Formula & Symmetry & Theory & Remark & Result \\
\hline
YLaS3 & Cmc2_1, #36 & r²SCAN+rVV10 & - & total magnetic moment 0.00 μB per formula unit \\
TiCrTe5 & P2_1/m, #11 & r²SCAN+rVV10 & - & magnetic moment 0.00 μB per formula unit \\
Mn5Ge & R32, #155 & DFT (r2SCAN) & not the ground state & net moment 17.93 μB/formula unit \\
AuPd2Sc & Pmmn, #59 & DFT (r2SCAN) & - & total spin moment per formula unit 0.00 μB \\
ZnN2H4Te & P1, #1 & r²SCAN+rVV10 & - & total magnetization per formula unit 0.00 μ_B \\
ZnPd4 & R-3m, #166 & DFT (r2SCAN) & - & net magnetic moment 0.00 μB per formula unit \\
La5Si3 & P6_3/mcm, #193 & DFT (r2SCAN) & - & magnetic moment 2.44 μB per formula unit \\
Pd7Rh2 & Fmmm, #69 & DFT (r2SCAN) & doubtful; another spin order may be lower & net moment per formula unit 6.12 μB \\